DFT results

rVV10 gives triclinic HfZrTiSSe5 [No. 1] a formation energy of -1.28 eV/atom. optPBE-vdW gives tetragonal Mn2CoGe [No. 123] a lowest optical phonon at the zone centre (negative if imaginary) of 174.0 cm⁻¹. HSE06 predicts that cubic MgScCuZn [No. 215] has a theoretical band gap of 0.00 eV. Boltzmann equation in r2SCAN+U gives triclinic CuHgMn2O6 [No. 1] (temperature: 300) (remark: without scattering by spins) a mean lattice thermal conductivity in r2SCAN+U at 300 K of 3.10 W/(m K), a lattice thermal conductivity in its worst direction at 300 K by the Boltzmann equation in r2SCAN+U of 1.86 W/(m K) and a ratio of the best direction's lattice thermal conductivity to the worst's at 300 K by the Boltzmann equation in r2SCAN+U of 2.08. r2SCAN+U predicts that Tl3UF7 [Cm] has an other spins edge below the valence band top of 2.03 eV and an other spins edge above the conduction band bottom of 0.36 eV. r2SCAN predicts that rhombohedral NaY2BiO6 [No. 146] has a formation energy of -2.54 eV/atom. HSE06 gives a Pd-on-Co substitution (Pd_Co) in tetragonal Ti2CoGa [No. 123] (sublattice concentration 1/8) a substitution energy of -0.73 eV. r2SCAN+rVV10 shifted to the HSE06 gap gives monoclinic C16H14O2 [No. 4] a refractive index at 589 nm (along b) of 1.66, a refractive index at 589 nm (at 37° from a) of 1.87 and a refractive index at 589 nm (at 32° from c) of 2.09. TPSS gives triclinic Mg7PTe8 [No. 1] (mid pair) (remark: doubtful: it includes the strain energy of another functional's geometry) an interaction energy of the pair (negative for attraction) of -0.810 eV. r2SCAN gives a neutral Li vacancy in Li4La3Ge4 [Immm] (Li-rich) a formation energy of 1.52 eV. r2SCAN+rVV10 gives cubic AgGa4SnSb3 [No. 215] a shear modulus of 27 GPa and a Young's modulus of 70 GPa. r2SCAN gives the 121Sb Mössbauer spectrum of Sr2Pt4Si3Sb [P-4m2] an isomer shift against InSb (Sb) of 0.93 mm/s, a quadrupole coupling (Sb) of 8.12 mm/s, a field gradient Vzz (Sb) of -18.5 ×10²¹ V/m² and a field gradient's asymmetry (Sb) of 0.00. HISS predicts that rhombohedral WV2TaC4 [No. 160] has a volume of 9.6 Å³/atom. r2SCAN predicts that Sc4Sb3P [Cmmm] has a plasma frequency of 2.42 eV, a rms Fermi velocity of 5.93 ×10⁵ m/s, a resistivity times mean free path of 51.3 ×10⁻¹⁶ Ω m², a lowest plasma frequency of 2.24 eV, a highest plasma frequency of 2.64 eV and a resistivity times mean free path along best axis of 43.7 ×10⁻¹⁶ Ω m². Measurements on Se (trigonal, P3121) find a hole mass of 1.4 m_e (density-of-states). r2SCAN+rVV10 predicts that monoclinic Se [No. 9] has a hole mass (at 3° from the normal to the ab plane) of 0.68 m_e, a hole mass (along b) of 2.5 m_e and a hole mass (at 3° from a) of 2.8 m_e. r2SCAN+U+rVV10 predicts that monoclinic RbNaMnBr4 [No. 11] has an electron density of states mass of 0.40 m_e, an effective density of conduction states at 300 K of 6.3e+18 per cm³, a distance to the next conduction band of its spin of 0.30 eV, a hole mass of 1.5 m_e, a hole density of states mass of 5.8 m_e and an effective density of valence states at 300 K of 3.5e+20 per cm³. r2SCAN+rVV10 predicts that C10H10ClFN2OS [P-1] has a nearest neighbours (C–S) of 1.67 Å and a nearest neighbours (C–Cl) of 1.81 Å. r2SCAN predicts that trigonal Na2LiIrH6 [No. 164] has a distance to the next valence band of 0.00 eV. r2SCAN predicts that the (010) surface plane of orthorhombic BaSO4 [No. 63] has a surface ionization energy of 6.99 eV. r2SCAN predicts that triclinic AuBiW2O8 [No. 2] has an elastic Debye temperature of 302.4 K. r2SCAN gives V3Zn4 [P21/m] a states at the Fermi level per eV per atom of its element (V 3d) of 0.74 and a states at the Fermi level per eV per atom of its element (Zn 3d) of 0.010. HSE06+D3 predicts that tetragonal AgGa5Te8 [No. 111] has a magnetic moment of 0.00 μB/atom. r2SCAN with HSE06 band edges predicts that a S vacancy (V_S) in tetragonal BaPt2S3 [No. 92] (8b position, fractional coordinates 0.17, 0.26, 0.75, optimal growth conditions for forming the defect) (remark: further charges may be stable) has a formation energy with Fermi level at valence band top (charge +1) of 1.31 eV and a formation energy with Fermi level at valence band top (charge 0) of 1.67 eV. r2SCAN+rVV10 gives a-Se-Te-Ge (34 at.% Te and 18 at.% Ge, balance Se) (remark: a learned potential made the glass; this method failed its lab check; its conductivities tend to be low) a Allen-Feldman thermal conductivity (100 K) of 0.115 W/(m K), a Allen-Feldman thermal conductivity (150 K) of 0.119 W/(m K), a Allen-Feldman thermal conductivity (200 K) of 0.121 W/(m K), a Allen-Feldman thermal conductivity (250 K) of 0.122 W/(m K), a Allen-Feldman thermal conductivity (400 K) of 0.124 W/(m K) and a Allen-Feldman thermal conductivity (500 K) of 0.124 W/(m K). r2SCAN + spin-orbit coupling predicts that orthorhombic CdCl2·H2O [No. 63] has a valence spin splitting of 0.00 meV, a valence spin splitting coefficient α of 0.00 eV Å, a conduction spin splitting of 0.00 meV and a conduction spin splitting coefficient α of 0.00 eV Å. r2SCAN gives triclinic V3Sb(PO4)6 [No. 1] a volume of 12.8 Å³/atom. r2SCAN with HSE06 band edges predicts that a native Mg interstitial (Mg_i) in rhombohedral ordered Mg0.5Cd0.5O [No. 166] (optimal growth conditions for forming the defect) (remark: further charges may be stable) has a formation energy with Fermi level at valence band top (charge +2) of 0.98 eV and a formation energy with Fermi level at valence band top (charge +1) of 3.73 eV. r2SCAN predicts that cubic TiIrAl3 [No. 221] has a magnetic moment of 0.00 μB/atom. r2SCAN predicts that orthorhombic KYHg2F8 [No. 47] has an electron density of states mass of 0.56 m_e, an effective density of conduction states at 300 K of 1.1e+19 per cm³, a distance to the next conduction band of 1.74 eV, a hole mass of 12 m_e, a hole density of states mass of 15 m_e and an effective density of valence states at 300 K of 1.4e+21 per cm³. r2SCAN predicts that orthorhombic ZnAlON [No. 29] (at T = 300 K) has a median speed (heat carriers along the best direction) of 2.7 km/s and a median lifetime (heat carriers along the best direction) of 9.7 ps. r2SCAN+rVV10 with HSE06 band edges gives BiOI on HfS2 an electron barrier from the lower sheet into the upper of 0.082 eV. r2SCAN + spin-orbit coupling gives SrP [P-62m] (remark: The undoped crystal's own electrons and holes change the coefficient by 10 μV/K or more up to 10¹⁹ per cm³ at 900 K, and the second set's often at heavier doping and lower temperature too. Those values hang on the gap, and on giving electrons and holes the same relaxation time. r2SCAN usually makes a gap too narrow. HSE06 gives these bands a gap of 1.12 eV) a undoped Seebeck coefficient (600 K) of -248 μV/K and a undoped Seebeck coefficient (900 K) of -189 μV/K.